Calculated properties

r²SCAN+rVV10 gives amorphous Zr21.8Al7.6Si2.8Hf2.4O65.4 (remark: a learned potential made the glass) a vibrational entropy at 300 K of 2.07 k_B per atom and a zero-point energy of 75.6 meV atom⁻¹.

PBEsol+DMFT gives AlAuTi (P63/mmc, #194) a Sommerfeld parameter γ of 12.900 mJ/(mol K²).

DFT-r2SCAN predicts that TaCuS2 (P63/mmc, #194) has an energy above hull (E_hull) of 95 meV atom⁻¹, a cohesive energy of 5.30 eV atom⁻¹, a density of states at the Fermi level of 0.03 per eV per atom, a γ_band of 0.32 mJ/(mol K²), a density of 7.23 g cm⁻³ and a formation energy E_f calculated with spin–orbit coupling (SOC) of -0.858 eV atom⁻¹.

r²SCAN+rVV10 gives amorphous B18.9Si13.6Al3Ca2.3O62.3 (remark: a learned potential made the glass) a vibrational entropy at 300 K of 1.68 k_B per atom and a zero-point energy of 114 meV atom⁻¹.

r²SCAN+rVV10 gives C2H3N3S (P21/c, #14) a CV at 50 K of 27.0 J/(mol K), a CV at 100 K of 45.0 J/(mol K), a CV at 200 K of 72.0 J/(mol K), a CV at 298 K of 98.1 J/(mol K), a CV at 600 K of 151.2 J/(mol K) and a CV at 1000 K of 182.7 J/(mol K).

DFT-r2SCAN predicts that Ga4LaSr (Immm, #71) has an energy above hull (E_hull) of 13 meV atom⁻¹, a cohesive energy of 3.55 eV atom⁻¹, a density of states at the Fermi level of 0.40 per eV per atom, a γ_band of 5.58 mJ/(mol K²) and a density of 5.67 g cm⁻³.

PBEsol+DMFT gives Rh4Co (I4/m, #87) (using the IrRh4 cell parameters) a Sommerfeld parameter γ of 39.100 mJ/(mol K²).

PBEsol+DMFT gives Nb (R-3m, #166) a Sommerfeld parameter γ of 3.873 mJ/(mol K²). As measured, Nb (bcc, Im-3m) has a Sommerfeld coefficient of 7.53 mJ/(mol K²).

PBEsol+DMFT gives BiNi3 (I4/mmm, #139) a Sommerfeld parameter γ of 11.900 mJ/(mol K²).

PET-OMAD-S (machine-learned potential) gives ScAgTe2 (P-421m) a wavenumber of the lowest-lying optical phonon at the Brillouin zone centre (negative if imaginary) of 52.83 1/cm, an isotropically averaged linear thermal expansion coefficient (TEC) at room temperature of 17.59 ppm/K, a basal-plane linear expansion coefficient α⊥ at room temperature of 31.54 ppm/K, an αc at room temperature of -10.31 ppm/K, a Gruneisen gamma at room temperature of 1.702 and a heat capacity at room temperature under constant pressure of 99.28 J/(mol K).

DFT-r2SCAN gives CuNiCo2N (P4/mmm, #123) an energy above hull (E_hull) of 68 meV atom⁻¹, a cohesive energy of 4.51 eV atom⁻¹, a density of states at the Fermi level of 0.63 per eV per atom, a γ_band of 7.35 mJ/(mol K²) and a density of 8.19 g cm⁻³.

PET-MAD, harmonic, on a structure that the potential relaxed and DFT didn't predicts that ZrMgAs2Se6 (P-3m1, #164) has an upper edge divided by lower edge of the lowest-frequency gap in the phonon spectrum computed with a machine-learning force field (1 without a gap) of 1, an EZP (ML potential) of 24.5 meV atom⁻¹ and a vibrational entropy at 298 K by a learned potential of 398 J/(mol K).